The (101) surface of CsSH (I4/m) (ending in Cs over CsS2H) was studied in r²SCAN+rVV10, where its outward relaxation of surface Cs atoms relative to the slab center equals -0.04 Å.
Within r2SCAN, the (001) surface of SrRu2As2 (I4/mmm) (ending in half a plane of Sr over As) is found to have an outward relaxation of surface Sr atoms relative to the slab center of -0.45 Å.
Within r2SCAN, the (001) surface of WPt2 (Immm) (ending in Pt over W) is found to have an outward relaxation of surface Pt atoms relative to the slab center of -0.06 Å.
The (0 1 0) facet of K17Fe5O16 (potassium iron oxide) (Cm, no. 8) (K termination above K and O) was studied in r²SCAN+U, where its outward relaxation of surface K atoms relative to the slab center equals -0.22 Å.
The (0 1 1) facet of BaAg2SnS4 (barium silver tin sulfide) (I222, no. 23) (a half layer of Ba termination above S) was studied in r2SCAN, where its outward relaxation of surface Ba atoms relative to the slab center equals -0.54 Å.
The (0 1 0) facet of Cu2CdSnTe3S (Cm, no. 8) (a half layer of Te termination above Cu) was studied in r²SCAN+rVV10, where its outward relaxation of surface Te atoms relative to the slab center equals 0.25 Å.
The (1 1 0) facet of Mg-Ag-Ga compound MgAg2Ga (Fm-3m, no. 225) (MgAg2Ga termination above MgAg2Ga) was studied in r2SCAN, where its outward relaxation of surface Mg atoms relative to the slab center equals 0.14 Å, its outward relaxation of surface Ag atoms relative to the slab center equals 0.03 Å and its outward relaxation of surface Ga atoms relative to the slab center equals 0.06 Å.
Within r2SCAN, the (0 0 1) facet of tetragonal Zn2TiO4 (a half layer of Zn termination above O) is found to have an outward relaxation of surface Zn atoms relative to the slab center of -0.69 Å.